Simulation summary

| Compound | Theory | Remark | TO phonon wavenumber at the Brillouin zone centre [cm-1] | lab value |
|---|---|---|---|---|
| chalcopyrite ZnGeP2 | r²SCAN | the highest polar mode's | 394 | - |
| fluorite ZrO2 | BEEF-vdW | - | 211 | zone-centre TO phonon = 354 cm⁻¹ (fluorite) |